DFT results

Compound	Symmetry	System	Method	Remark	Result
tetragonal LaCu$_{2}$SiP	No. 107	-	r2SCAN	-	resistivity–mean free path product along the worst axis 36.0 ×10⁻¹⁶ Ω m²
HfTiIr2	Imma	-	rMS-RPBEl	-	average volume per atom 16.0 Å³ per atom
tetragonal Li$_{2}$EuSiSe$_{4}$	No. 121	-	r2SCAN	-	max. atomic-sphere spin moment m$_{s}$ 6.92 Bohr magnetons
BaZnSbF	P4/nmm	-	HSE06	-	theoretical band-gap energy 0.11 eV
rhombohedral KLiB$_{2}$Br$_{8}$	No. 148	-	r²SCAN+rVV10 shifted to the HSE06 gap	-	photon energy hν at the 1 per micron onset of direct absorption 6.00 eV; theoretical optical absorption onset relative to E$_{g}$ 0.05 eV; photon energy hν at the 10 per micron onset of direct absorption 6.37 eV; absorption coefficient at 589 nm from direct transitions 0.00 per μm; ideal PCE at 0.5 μm absorber thickness (direct transitions only) 0.0 %
Cu2CdGeTe2Se2	Fmm2	(001) surface, ending in half a plane of Cu over 2 Se and, on the other side, ending in half a plane of Cu over 2 Te	r²SCAN+rVV10	-	average surface energy 0.45 J m-2; mean direction-averaged surface stress (tensile positive) 0.1 N/m
monoclinic Hf$_{2}$CuGe	No. 11	-	r2SCAN	-	density of states at the Fermi level 0.73 per eV per atom
monoclinic Sr$_{2}$CoSbO$_{6}$	No. 12	(111) facet, terminated by 2 O, with O beneath	r²SCAN+U	-	out-of-plane displacement of outer oxygen atoms (positive away from the slab centre) -0.15 Å
film of Sn(100) on rock salt-type HfN(110)	-	-	r²SCAN+rVV10	-	work of separation 2.23 J m-2; adhesion work (no more than twice the surface energy of the metal) 1.19 J m-2; contact angle 0 degrees; metal–substrate distance 2.45 Å
tetragonal Ca$_{2}$NiPt$_{4}$Si$_{3}$	No. 115	-	r2SCAN	-	shortest Pt–Si bond length 2.34 Å; shortest Ni–Pt bond length 2.47 Å; shortest Ca–Pt bond length 3.12 Å
monoclinic Li$_{2}$V$_{18}$O$_{39}$	No. 12	-	r²SCAN+U	-	free-carrier plasma frequency 0.92 eV; RMS Fermi velocity 1.99 ×10⁵ m/s; electrical resistivity times electron MFP 146 ×10⁻¹⁶ Ω m²; lowest plasma frequency ω$_{p}$ 0.07 eV; highest plasma frequency ω$_{p}$ in any direction 1.59 eV; product of resistivity and electron mean free path along the most favourable axis 49.4 ×10⁻¹⁶ Ω m²
hexagonal Ta$_{6}$NiSn$_{2}$	No. 189	-	r2SCAN	-	zz component of the Ni electric-field-gradient tensor in its principal axis system -4.31 ×10²¹ V/m²; Ni quadrupolar asymmetry parameter η$_{Q}$ 0.00; magnitude of C$_{Q}$(Ni) 16.9 MHz; maximum nickel nuclear quadrupole resonance (NQR) frequency 8.45 MHz; zz component of the Sn electric-field-gradient tensor in its principal axis system 9.96 ×10²¹ V/m²; Sn quadrupolar asymmetry parameter η$_{Q}$ 0.00
orthorhombic lithium triniobate (LiNb$_{3}$O$_{8}$)	No. 63	point defect $\mathrm{Ni_{Li}}$	r²SCAN with HSE06 band edges	further charges may be stable	(+3/+2) level relative to the valence band maximum 0.67 eV; (+3/+2) level's depth below the conduction band minimum 3.48 eV; (+2/+1) level relative to the valence band maximum 1.26 eV; (+2/+1) level's depth below the conduction band minimum 2.89 eV; (+1/0) level relative to the valence band maximum 3.32 eV; (+1/0) level's depth below the conduction band minimum 0.83 eV
V2(OH)2BrCl	P3m1	-	r²SCAN+U+rVV10	-	number of electrons in occupied 3d states per V atom 3.5; vanadium 3d band centre (filled states only, valence band top at zero) -0.92 eV; number of electrons in occupied 2p states per O atom 5.1; oxygen 2p band centre (filled states only, valence band top at zero) -5.41 eV; number of electrons in occupied 1s states per H atom 0.3; hydrogen 1s band centre (filled states only, valence band top at zero) -8.00 eV
Ca8Bi5As	I-4	-	r²SCAN+rVV10	-	zz component of the As electric-field-gradient tensor in its principal axis system 4.44 ×10²¹ V/m²; As quadrupolar asymmetry parameter η$_{Q}$ 0.00; magnitude of C$_{Q}$(As) 33.4 MHz; maximum arsenic nuclear quadrupole resonance (NQR) frequency 16.7 MHz
tetragonal K$_{2}$AgNbO$_{4}$	No. 82	-	r2SCAN	-	energy above the hull (EAH) 76 meV/atom; cohesive energy per atom 4.81 eV per atom; mass density 3.97 g cm⁻³
rhombohedral Na$_{3}$Sc$_{3}$TeS$_{8}$	No. 166	-	r2SCAN	-	number of electrons in occupied 3d states per Sc atom 1.6; number of electrons in occupied 5s states per Te atom 1.9; tellurium 5s band centre (filled states only, valence band top at zero) -11.03 eV; number of electrons in occupied 5p states per Te atom 2.9; number of electrons in occupied 3p states per S atom 4.9; sulfur 3p band centre (filled states only, valence band top at zero) -2.36 eV
quadruple perovskite YCu$_{3}$Fe$_{4}$O$_{12}$	No. 204	at 600 K	r²SCAN+U	-	volumetric specific heat at constant volume 3.85 MJ/(m³ K); 100 × F$_{cubic}$/F$_{harmonic}$ at classical thermal displacements 20
tetragonal AgCuBeSiTe$_{4}$	No. 82	-	HSE06+D3	-	formation enthalpy -0.14 eV per atom
tetragonal ScHf$_{4}$N$_{4}$	No. 87	-	r2SCAN	-	average volume per atom 12.9 Å³ per atom
hexagonal Ni$_{2}$SnSb	No. 187	119Sn Mössbauer resonance	r2SCAN	-	Sn IS vs. CaSnO$_{3}$ or SnO$_{2}$ 1.84 mm/s; electric quadrupole splitting at the tin nucleus -0.88 mm/s; zz component of the Sn electric-field-gradient tensor in its principal axis system 10.6 ×10²¹ V/m²; Sn quadrupolar asymmetry parameter η$_{Q}$ 0.00
rhombohedral zinc metastannate (ZnSnO$_{3}$)	No. 155	point defect $\mathrm{F_{i}}$ (q = 0), 40-atom cell	PBEsol+U	-	net spin magnetisation per cell 0.991 Bohr magnetons; maximum local spin moment 0.097 Bohr magnetons
tetragonal La$_{2}$Zn$_{4}$InSi$_{3}$	No. 115	-	r2SCAN	-	bare intraband plasma frequency ħω_p 3.93 eV; minimum unscreened ħω_p over polarizations 2.64 eV; energy of the lowest plasmon mode 13.66 eV; fraction of incident sunlight absorbed by an opaque specimen 40 %; fraction of daylight transmitted by a 10-nm-thick film 18 %; bandwidth of hyperbolic dispersion 0.00 eV
C9H10NO12Pr	P-1	-	r²SCAN+rVV10	-	mean Bader atomic volume of nitrogen 12.2 Å^3; mean Bader atomic volume of hydrogen 2.1 Å^3; mean Bader atomic volume of praseodymium 16.3 Å^3; mean Bader atomic volume of carbon 7.0 Å^3; mean Bader atomic volume of oxygen 16.3 Å^3